amorphous Ta31Ti31Bi17Te21 oxide | r2SCAN+rVV10 (remark: a learned potential made the glass; this method failed its lab check; its conductivities tend to be low) | Allen-Feldman thermal conductivity (100 K): 0.328 W/(m K) | Allen-Feldman thermal conductivity (150 K): 0.452 W/(m K) | Allen-Feldman thermal conductivity (200 K): 0.543 W/(m K) | Allen-Feldman thermal conductivity (250 K): 0.610 W/(m K) | Allen-Feldman thermal conductivity (400 K): 0.720 W/(m K) | Allen-Feldman thermal conductivity (500 K): 0.756 W/(m K)
a-Si0.66Al0.34O0.82N0.67 | r2SCAN+rVV10 (remark: a learned potential made the glass; this method failed its lab check; its conductivities tend to be low) | Allen-Feldman thermal conductivity (600 K): 1.57 W/(m K)
a-Y2O3-SiO2-TiO2-HfO2 (37 mol% SiO2, 16.4 mol% TiO2 and 9.6 mol% HfO2, balance Y2O3) | r2SCAN+rVV10 (remark: a learned potential made the glass; this method failed its lab check; its conductivities tend to be low) | Allen-Feldman thermal conductivity (600 K): 0.922 W/(m K)
a-Si0.8Zr0.2O2 | r2SCAN+rVV10 (remark: a learned potential made the glass; the cells have voids; this method failed its lab check; its conductivities tend to be low) | Allen-Feldman thermal conductivity (100 K): 0.424 W/(m K) | Allen-Feldman thermal conductivity (150 K): 0.563 W/(m K) | Allen-Feldman thermal conductivity (200 K): 0.657 W/(m K) | Allen-Feldman thermal conductivity (250 K): 0.725 W/(m K) | Allen-Feldman thermal conductivity (400 K): 0.849 W/(m K) | Allen-Feldman thermal conductivity (500 K): 0.896 W/(m K)
a-Si0.73Ba0.21Y0.06O0.54N0.81 | r2SCAN+rVV10 (remark: a learned potential made the glass; this method failed its lab check; its conductivities tend to be low) | Allen-Feldman thermal conductivity (600 K): 0.891 W/(m K)
a-Se94Sn6 | r2SCAN+rVV10 (remark: a learned potential made the glass; this method failed its lab check; its conductivities tend to be low) | Allen-Feldman thermal conductivity (600 K): 0.129 W/(m K)
a-Ta2O5-Ga2O3-TiO2-SiO2 (27.9 mol% Ta2O5, 20.6 mol% SiO2 and 19.1 mol% Ga2O3, balance TiO2) | r2SCAN+rVV10 (remark: a learned potential made the glass; this method failed its lab check; its conductivities tend to be low) | Allen-Feldman thermal conductivity (600 K): 0.839 W/(m K)
a-Si0.48N0.52 (2.686 g/cc) | r2SCAN+rVV10 (remark: a learned potential made the glass; this method failed its lab check; its conductivities tend to be low) | Allen-Feldman thermal conductivity (600 K): 1.50 W/(m K)
a-C52Si24H19O5 (2.405 g/cc) | r2SCAN+rVV10 (remark: a learned potential made the glass; this method failed its lab check; its conductivities tend to be low) | Allen-Feldman thermal conductivity (100 K): 0.378 W/(m K) | Allen-Feldman thermal conductivity (150 K): 0.585 W/(m K) | Allen-Feldman thermal conductivity (200 K): 0.735 W/(m K) | Allen-Feldman thermal conductivity (250 K): 0.844 W/(m K) | Allen-Feldman thermal conductivity (400 K): 1.03 W/(m K) | Allen-Feldman thermal conductivity (500 K): 1.09 W/(m K)
a-HfO2-ZrO2-Al2O3-La2O3 (28.9 mol% ZrO2, 8.3 mol% Al2O3 and 2.8 mol% La2O3, balance HfO2) | r2SCAN+rVV10 (remark: a learned potential made the glass; this method failed its lab check; its conductivities tend to be low) | Allen-Feldman thermal conductivity (100 K): 0.408 W/(m K) | Allen-Feldman thermal conductivity (150 K): 0.574 W/(m K) | Allen-Feldman thermal conductivity (200 K): 0.700 W/(m K) | Allen-Feldman thermal conductivity (250 K): 0.791 W/(m K) | Allen-Feldman thermal conductivity (400 K): 0.940 W/(m K) | Allen-Feldman thermal conductivity (500 K): 0.987 W/(m K)
a-Al2O3-TiO2 (43.9 mol% Al2O3, balance TiO2) | r2SCAN+rVV10 (remark: a learned potential made the glass; this method failed its lab check; its conductivities tend to be low) | Allen-Feldman thermal conductivity (100 K): 0.550 W/(m K) | Allen-Feldman thermal conductivity (150 K): 0.864 W/(m K) | Allen-Feldman thermal conductivity (200 K): 1.10 W/(m K) | Allen-Feldman thermal conductivity (250 K): 1.28 W/(m K) | Allen-Feldman thermal conductivity (400 K): 1.57 W/(m K) | Allen-Feldman thermal conductivity (500 K): 1.66 W/(m K)
a-Se55Te32Ga13 | r2SCAN+rVV10 (remark: a learned potential made the glass; this method failed its lab check; its conductivities tend to be low) | Allen-Feldman thermal conductivity (100 K): 0.127 W/(m K) | Allen-Feldman thermal conductivity (150 K): 0.133 W/(m K) | Allen-Feldman thermal conductivity (200 K): 0.135 W/(m K) | Allen-Feldman thermal conductivity (250 K): 0.136 W/(m K) | Allen-Feldman thermal conductivity (400 K): 0.138 W/(m K) | Allen-Feldman thermal conductivity (500 K): 0.138 W/(m K)
a-Zn0.8In0.2O1.1 | r2SCAN+rVV10 (remark: a learned potential made the glass; this method failed its lab check; its conductivities tend to be low) | Allen-Feldman thermal conductivity (100 K): 0.482 W/(m K) | Allen-Feldman thermal conductivity (150 K): 0.610 W/(m K) | Allen-Feldman thermal conductivity (200 K): 0.695 W/(m K) | Allen-Feldman thermal conductivity (250 K): 0.751 W/(m K) | Allen-Feldman thermal conductivity (400 K): 0.835 W/(m K) | Allen-Feldman thermal conductivity (500 K): 0.859 W/(m K)
amorphous In18Sb6Se76 | r2SCAN+rVV10 (remark: a learned potential made the glass; this method failed its lab check; its conductivities tend to be low) | Allen-Feldman thermal conductivity (100 K): 0.153 W/(m K) | Allen-Feldman thermal conductivity (150 K): 0.162 W/(m K) | Allen-Feldman thermal conductivity (200 K): 0.166 W/(m K) | Allen-Feldman thermal conductivity (250 K): 0.168 W/(m K) | Allen-Feldman thermal conductivity (400 K): 0.170 W/(m K) | Allen-Feldman thermal conductivity (500 K): 0.171 W/(m K)
a-Si0.11B0.26C0.54N0.09 (2.165 g/cc) | r2SCAN+rVV10 (remark: a learned potential made the glass; this method failed its lab check; its conductivities tend to be low) | Allen-Feldman thermal conductivity (600 K): 1.79 W/(m K)
a-Se52Sb28Te20 | r2SCAN+rVV10 (remark: a learned potential made the glass; this method failed its lab check; its conductivities tend to be low) | Allen-Feldman thermal conductivity (100 K): 0.154 W/(m K) | Allen-Feldman thermal conductivity (150 K): 0.162 W/(m K) | Allen-Feldman thermal conductivity (200 K): 0.166 W/(m K) | Allen-Feldman thermal conductivity (250 K): 0.167 W/(m K) | Allen-Feldman thermal conductivity (400 K): 0.169 W/(m K) | Allen-Feldman thermal conductivity (500 K): 0.170 W/(m K)